DFT results

Within r²SCAN+U+rVV10, C7H9CoNO7 [No. 2] is found to have a site moments (Co) of 2.61 μB.

S on O's site in WO3 [Pbcn] (site 8d at 0.22 0.49 0.01) was studied in r²SCAN with HSE06 band edges (remark: further charges may be stable), where its zero phonon line (hole capture at charge 0) equals 2.17 eV, its relaxation energy (hole capture at charge 0) equals 1.00 eV, its mean phonon energy (hole capture at charge 0) equals 58 meV, its lower bound on the Huang Rhys factor (hole capture at charge 0) equals 17.1, its classical barrier to nonradiative capture (hole capture at charge 0) equals 0.35 eV and its emission peak if radiative (hole capture at charge 0) equals 1.18 eV.

Within DFT (r2SCAN), Ba2ZrF8 [Pnma] (at 300 K) is found to have a median free path (heat carriers) of 10 nm, a median speed (heat carriers) of 2.1 km/s and a median lifetime (heat carriers) of 4.1 ps.

Ce2Rh3Sn5 [Cmc21] was studied in DFT (r2SCAN), where its nearest neighbours (Rh–Sn) equals 2.65 Å, its nearest neighbours (Ce–Rh) equals 2.75 Å and its nearest neighbours (Ce–Sn) equals 3.21 Å.

Within DFT (r2SCAN), SrPd3As [No. 129] is found to have a field gradient Vzz (Sr) of -0.50 ×10²¹ V/m², a field gradient's asymmetry (Sr) of 0.00, a quadrupole coupling size (Sr) of 3.71 MHz, a highest NQR line (Sr) of 0.618 MHz, a field gradient Vzz (As) of -0.30 ×10²¹ V/m² and a field gradient's asymmetry (As) of 0.00.

Within DFT (PBEsol), SrTiH4 [R-3m] (at 6 GPa) (remark: without LO-TO splitting) is found to have a highest zone-center phonon of 1641 cm-1.

Within BEEF-vdW, LaNi2P2 [No. 139] is found to have a formation energy of -0.98 eV/atom.

Conduction-band electrons in InAs3O9 [No. 9] was studied in HSE06 + spin-orbit coupling, where its Seebeck coefficient at 900 K (doping 1e+18 per cm³) equals -539 μV/K, its Seebeck coefficient at 900 K (doping 1e+19 per cm³) equals -342 μV/K and its Seebeck coefficient at 900 K (doping 1e+20 per cm³) equals -160 μV/K.